orthorhombic Ba2IrPtAl4 (Amm2) by DFT (r2SCAN) (remark: metallic, and in good metals electrons carry most of the heat) → bulk/shear modulus ratio 2.04, longitudinal sound velocity 3.98 km/s, shear wave velocity 2.17 km/s, mean sound velocity vm 2.42 km/s, Debye temperature (ΘD) 249 K, minimum phonon thermal conductivity 0.55 W/(m·K)
monoclinic Ba2Mn(PO4)2 (P21/c) by r2SCAN+U → formation enthalpy -2.98 eV atom⁻¹
tetragonal TaN (I41md) by HSE06 + spin-orbit coupling → S (undoped, 600 K) 245 μV/K, S (undoped, 900 K) 155 μV/K
orthorhombic Ca6Al2Sb (Immm) by DFT (r2SCAN) → average Bader charge of Al -2.11 e, average Bader charge of Sb -2.26 e
LiDyO2 (Pnma), at 300 K by DFT (r2SCAN) → phonon thermal conductivity 6.1 W/(m·K), isotope-pure lattice thermal conductivity (LTC) 6.2 W/(m·K), phonon thermal conductivity for a grain size of 100 nm 3.8 W/(m·K), lattice contribution to the thermal diffusivity 2.3 mm²/s, heat capacity at constant volume (Cv) 2.64 MJ/(m³ K), mode-heat-capacity-weighted average anharmonic linewidth as a percentage of frequency 3.8
monoclinic PbTeO3 (P21/c) by DFT (r2SCAN) → formation enthalpy -1.27 eV atom⁻¹
tetragonal Hf2ZrGe2 (P4/mbm) by DFT (r2SCAN) → incompressibility 137 GPa
MoO2(100) covered by Sr(111) by r2SCAN+rVV10 → interface spacing 1.50 Å
NdBrF2 (P21/m), gap: G0W0 by the Bethe-Salpeter equation (on r2SCAN's bands, from G0W0's gap) (remark: 4f levels left out) → calculated first bright exciton energy (based on the G0W0 gap) 6.92 eV
Cu2ZnGaS4 (I-42m) by DFT (r2SCAN) → interband imaginary permittivity ε″ at 3 eV 0.65, interband imaginary permittivity ε″ at 5 eV 6.1
rhombohedral Co2(SO4)3 (R-3c) by r2SCAN+U shifted to the HSE06 gap → RI (long-wavelength limit) 1.98, electronic contribution to the dielectric constant 3.92, real part of the complex refractive index at 589 nm 2.40, optical anisotropy Δn in the long-wavelength limit 0.077, birefringence at 589 nm 0.204, direct-transition absorption onset at α = 1 × 10⁴ cm⁻¹ 2.19 eV
monoclinic Fe3Ir2TeS12 (P21/m) by DFT (r2SCAN) → incompressibility 65 GPa
SrEuCa12 (R-3) by MACE-MPA-0 (machine-learned potential) → average volume per atom 42.9 A^3/atom
cubic CaF2, Na-O pair (Na_Ca–O_F) by hybrid DFT (HSE06) → (2-/-) charge transition level above the VBM 5.25 eV, (2-/-) charge transition level below the CBM 4.20 eV
orthorhombic YNi2Si (Pnma) by DFT (r2SCAN) → interband imaginary permittivity ε″ at 3 eV 10, interband imaginary permittivity ε″ at 5 eV 7.9
rhombohedral K4Y3MnTe8 (R-3m) by r2SCAN+rVV10 → magnetization M 0.25 μB/atom